r2SCAN run on Rb2GeBr4 (I4/mmm, No. 139), on the lattice of Cs2GeBr4 finished: calculated smallest direct gap = 1.487 eV
r2SCAN run on TlCuInF6 (Imma, No. 74) finished: m*_h,∥c = 2.0 m0, hole mass along the b-axis = 3.7 m0
HSE06 run on SrPuO2Cl (P21/m) finished: calculated smallest direct band-gap energy E_g,dir = 2.24 eV
r2SCAN run on Hf6GeBi2 (P-6) finished: mass per unit volume = 13.13 g/cm^3, mean NN distance = 2.820 Å, cell length a = 7.796 Å, c-axis lattice parameter = 3.751 Å, average distance between Hf and its 8 nearest neighbours = 3.036 Å